DFT results

vdW-DF3-opt2 predicts that palladium bismuth selenide (Pd<sub>5</sub>BiSe<sub>2</sub>) (I4/mmm) has an exfoliation energy (E<sub>exf</sub>) of 30.2 meV Å⁻².
optB88-vdW predicts that Sr6Te3S2Se (C2) (remark: doubtful) has a m<sub>e</sub>* of 0.36 mₑ.
DFT (r2SCAN) gives BaCo4Sn6 (I-42m) a principal component of the electric field gradient at the barium site of 11.8 ×10²¹ V/m², an electric field gradient asymmetry η at the barium nucleus of 0.00, a modulus of the barium nuclear quadrupole coupling e²Qq/h of 67.3 MHz, a highest ν<sub>NQR</sub>(Ba) of 33.7 MHz, a principal component of the electric field gradient at the cobalt site of -1.75 ×10²¹ V/m² and an electric field gradient asymmetry η at the cobalt nucleus of 0.48.
r2SCAN+U gives calcium iron oxide (CaFeO<sub>2</sub>) (P-42<sub>1</sub>m) (remark: without LO-TO splitting) a highest phonon wavenumber at q = 0 (without LO–TO splitting) of 646 cm^-1.
r2SCAN+rVV10 gives R-3c Zr3O(0001) on I4122 CdAs2(110) a minimum distance across the interface d<sub>min</sub> of 2.57 Å and a dipole-induced potential shift at the interface of -0.187 eV.
r2SCAN+rVV10 predicts that cesium neodymium terbium sulfide (Cs<sub>2</sub>NdTbS<sub>4</sub>) (P-3m1) has an n-type DOS effective mass of 1.3 mₑ, a CB effective density of states at 300 K of 3.6e+19 per cm³, an energy distance from the lowest conduction band to the next of 0.34 eV, an effective mass (holes) of 1.5 mₑ, a valence-band density-of-states effective mass of 3.9 mₑ and a valence-band effective DOS at 300 K of 1.9e+20 per cm³.
DFT (PBEsol) gives CrGa<sub>2</sub>TeO<sub>8</sub> (Cmmm) (-2.4% biaxial strain in the (001) plane) a magnetization M of 0.17 μB per atom.
DFT (r2SCAN) predicts that the V-Cr-Pt compound VCrPt<sub>4</sub> (Pmmm) (remark: doubtful; without LO-TO splitting) has a highest phonon wavenumber at q = 0 (without LO–TO splitting) of 236 cm^-1.
DFT (r2SCAN) gives Mg5In5Ga2 (C2/m) an elastic shear modulus of 13.4 GPa, a tensile modulus of 36.8 GPa, a negative ratio of transverse to axial strain of 0.37, a calculated density of 5.24 g/cc, a bulk modulus of 48.5 GPa and an A<sub>U</sub> of 0.25.
r2SCAN+rVV10 gives cesium americium iodide (CsAmI<sub>3</sub>) (Cmcm) a m<sub>e</sub>* of 0.50 mₑ.
r2SCAN + spin-orbit coupling gives C<sub>2</sub>H<sub>3</sub>CuN<sub>4</sub>S (P2<sub>1</sub>/c) a valence-band spin splitting Δ<sub>v</sub> of 0.00 meV, an α (VB spin splitting) of 0.00 eV Å, an energy separation of the spin-split conduction bands of 0.00 meV and a conduction-band spin-splitting constant α of 0.00 eV Å.
rVV10 predicts that AlLuBr<sub>5</sub>Cl (P1) has an average volume per atom of 29.4 Å³ per atom.
r2SCAN+rVV10 gives NaCsGe<sub>2</sub>Cl<sub>6</sub> (C2/c) a ΔH<sub>f</sub> of -1.47 eV/atom.
hybrid DFT (HSE06) predicts that manganese bismuth selenide (C2/m) has a calculated smallest direct gap of 1.74 eV.
hybrid DFT (HSE06) gives Sr2Mg(BO3)2 (R-3m) an electronic contribution to the dielectric constant of 2.97, a refractive index n of 1.72, a birefringence magnitude of 0.094, a R (below E<sub>g</sub>) of 0.071 and an electronic polarizability of 11.7 Å³ per formula unit.
DFT (r2SCAN) predicts that NiAs-type cobalt monoselenide has a CIE L* of 79, an a* value of -3, a CIE 1976 b* coordinate of 11 and a CIELAB chroma C* of 12.